DFT-r2SCAN gives a neutral C-on-Zn antisite defect (C<sub>Zn</sub>) in hexagonal niobium gold zinc carbide (Nb<sub>4</sub>AuZnC<sub>2</sub>) (P-6m2) (32-atom cell) an average outward displacement of the defect's nearest neighbors of -0.085 Å and a displacement d<sub>max</sub> of the most displaced host atom of 0.213 Å.

DFT-r2SCAN predicts that a neutral Nb vacancy in Rb3NbSeTe3 (R3m) (32-atom cell) has an average outward displacement of the defect's nearest neighbors of -0.539 Å and a displacement d<sub>max</sub> of the most displaced host atom of 2.447 Å.

DFT-r2SCAN predicts that a neutral Sc-on-Cu antisite defect (Sc<sub>Cu</sub>) in cubic ScCu<sub>4</sub>Al intermetallic (F-43m) (24-atom cell) has an average outward displacement of the defect's nearest neighbors of 0.063 Å and a displacement d<sub>max</sub> of the most displaced host atom of 0.098 Å.

DFT-r2SCAN predicts that a neutral Ca-on-La antisite (site 1 of 2) in CaLa3Te4 (Cmmm) (32-atom cell) has an average outward displacement of the defect's nearest neighbors of -0.068 Å and a displacement d<sub>max</sub> of the most displaced host atom of 0.077 Å.